compound; method; remark; electron barrier [eV]; hole barrier [eV]
monoclinic Co2Al9 (001) deposited on tetragonal InGaSb2 (001) [zincblende (100)]; r²SCAN+rVV10 with HSE06 band edges; this method failed a lab check: a barrier's change between two metals on one substrate; 0.07; 0.04